Computed values

tetragonal Ga8Ni4La in I4/mmm, #139 by DFT (r2SCAN) => reflectivity for light of wavelength 450 nm 50 %, reflectivity for light of wavelength 550 nm 53 %, reflectivity for light of wavelength 633 nm 54 %, reflectivity for light of wavelength 650 nm 54 %
LuCu5 in F-43m by DFT (r2SCAN) => reflectivity for light of wavelength 450 nm 57 %, reflectivity for light of wavelength 550 nm 62 %, reflectivity for light of wavelength 633 nm 60 %, reflectivity for light of wavelength 650 nm 58 %
orthorhombic Al2Au3La in Cmcm, #63 by DFT (r2SCAN) => reflectivity for light of wavelength 450 nm 50 %, reflectivity for light of wavelength 550 nm 52 %, reflectivity for light of wavelength 633 nm 52 %, reflectivity for light of wavelength 650 nm 53 %
SrIrSn2 in P21/m by DFT (r2SCAN) => reflectivity for light of wavelength 450 nm 37 %, reflectivity for light of wavelength 550 nm 45 %, reflectivity for light of wavelength 633 nm 51 %, reflectivity for light of wavelength 650 nm 51 %